| compound | symmetry | theory | result |
|---|---|---|---|
| CoCuBi3 | P63mc | r²SCAN | conventional cell volume 227.6 Å³; number of atoms in the cell 10 |
| Sc2Mn3Si | P63/mmc | r²SCAN | unit cell volume 193.3 Å³; number of atoms in the cell 12 |
| β-KrF₂ | - | LDA | unit cell volume (Z = 2) 104.3 Å³ |
| monoclinic AuFeSb₄ | P2₁/c | PBEsol | unit-cell volume (12 atoms) 263.7 Å³ |
| Ca2SbTaO6 | I4/m | PBEsol | cell volume V (20 atoms) 273.4 Å³; volume per atom 13.67 Å³ |
| monoclinic ordered Si₀.₅Sn₀.₅ | C2/c | MS-PBEl | volume of the unit cell (16 atoms) 431.5 Å³ |
| In3Al2P2As3 | R3m | r2SCAN+SOC | conventional cell volume (hexagonal axes) 751.9 Å³; number of atoms in the cell 30 |
| cubic Au₅Cd | F4̄3m | r²SCAN | volume of the conventional unit cell 461.1 Å³; number of atoms in the cell 24 |
| 1T-PtS₂ | - | r2SCAN-L | conventional cell volume (Z = 1) 61.26 Å³ |
| tetragonal GaAg₂SrSi | I4mm | PBEsol | unit cell volume 203.4 Å³; number of formula units Z 2 |
| tetragonal Al₉Rh₂Y | I4₁/amd | r²SCAN | volume of the unit cell 781.4 Å³; number of atoms in the cell 48 |
| Ga4AsBi3 | I-42m | LDA | unit-cell volume 452.1 Å³; number of formula units Z 2 |
| CaHfFe4 | F-43m | MACE-MPA-0 (machine-learned potential) | unit cell volume 365.0 Å³; number of atoms in the cell 24; volume per atom 15.21 Å³ |
| NbSiC2 | P3m1 | PBEsol | cell volume (Z = 3) 145.7 Å³ |
| tetragonal Co₃Rh₃Ti₂ | P4̄m2 | CHGNet 0.3.0 (machine-learned potential) | cell volume V (8 atoms) 105.3 Å³ |
| rhombohedral Zr₃Se₅Te | R3 | r2SCAN+D3(BJ) | unit cell volume (hexagonal axes) 719.2 Å³; number of formula units Z 3 |